DFT results

HfMnAl (Imma), double counting: fixed, bands: pbesol, kelvin: 600
functional: PBEsol+DMFT at 600 K with a fixed double counting
magnetic-ion PDOS normalized to the total DOS at the poorer DMFT gap edge (0 when the gap is absent or determined by a wide band): 0.00 %

Y2Te4SO14 (P-1)
functional: r2SCAN meta-GGA
main component Vzz of the EFG tensor at S: -1.38 ×10²¹ V/m²
η of the EFG at S: 0.54
S NQCC (absolute value): 2.32 MHz
highest S NQR frequency: 1.21 MHz

Sr2AuN (R-3m)
functional: SCAN
remark: doubtful: it includes the strain energy of another functional's geometry
ΔHf: -0.8 eV/atom

Rh2I5Br (Cm)
functional: rev-vdW-DF2
bulk modulus K: 20 GPa

SnSSe (I41md), [110] axis strained uniaxially by +1.5%
functional: r2SCAN meta-GGA
lowest q = 0 optical phonon frequency ν_opt (minus sign if imaginary): 55.91 1/cm
isotropic average of the lattice thermal conductivity tensor at 300 K: 4.258 W/mK
lattice thermal conductivity perpendicular to the c axis at 300 K: 4.302 W/mK
κL,c(300 K): 4.170 W/mK
average lattice thermal conductivity of the isotopically pure crystal at 300 K: 4.311 W/mK

Mn2SiO4 olivine
functional: r²SCANh
bulk modulus K: 133 GPa
experiment: bulk modulus = 128.8 GPa (olivine, single crystal, 298 K, adiabatic, Hill average of single-crystal constants, resonance)

YSi (Cmcm)
functional: r2SCAN meta-GGA
average volume per atom: 22 Å3/atom

amorphous Ge–Se–S (39 at.% Ge, 53 at.% Se and 8 at.% S)
functional: r²SCAN with HSE06's shift
remark: a learned potential made the glass; this method failed a lab check: Tauc gap, between like materials
theoretical Tauc-plot optical bandgap: 1.458 eV

Ca2Pd4ZnSn3 (P-4m2)
functional: r2SCAN meta-GGA
real relative permittivity (n² − k²) at 633 nm: -9.9
imaginary part of the dielectric function at 633 nm: 8.4

SrMnSn (P4/nmm), double counting: fixed, bands: r2scan, kelvin: 600, wavelength: 5000
functional: r²SCAN+DMFT at 600 K with a fixed double counting, paramagnetic, from the conductivity under 0.5 eV
ħω_p (DMFT, σ(ω) integrated from 0 to 0.5 eV): 1.52 eV

Zr3Se4 (Cmmm)
functional: r2SCAN meta-GGA
ΔHf: -1.5 eV/atom

BaCuCmO2(BO3) (P4bm)
functional: r²SCAN+U
E_hull: 0.0 meV per atom
ρ_calc: 7.88 g/cm³
M_tot: 0.00 μB per formula unit
spin-orbit-corrected formation energy per atom: -2.730 eV/atom

GaAl4N5 (I-4)
functional: optPBE-vdW
remark: doubtful
effective mass of electrons: 0.28 m_0

NaBiMgIrO6 (R3)
functional: HSE06 hybrid DFT
average volume per atom: 12 Å3/atom

K3NaMgC3N6 (R-3m), temperature: 300
functional: Boltzmann equation in PET-MAD, on a structure that the potential relaxed and DFT didn't
orientationally averaged κph at T = 300 K from the BTE with MLIP force constants: 1.66 W/mK
lattice thermal conductivity along the most conductive direction at 300 K from the Boltzmann transport equation with a machine-learned potential: 1.66 W/mK
lowest directional lattice thermal conductivity at 300 K from the Boltzmann transport equation with a machine-learning interatomic potential: 1.65 W/mK
ratio of maximum to minimum directional lattice thermal conductivity at 300 K from the Boltzmann transport equation with a machine learning interatomic potential: 1.00
MLIP-BTE average κ_lat at 300 K with no isotope scattering: 1.66 W/mK
mode-averaged relative phonon linewidth ⟨Γ/ω⟩ (MLFF + BTE, 300 K): 6.46 %

Y2Sc4Al3InN10 (C2/m)
functional: DFT (PBEsol)
average volume per atom: 11 Å3/atom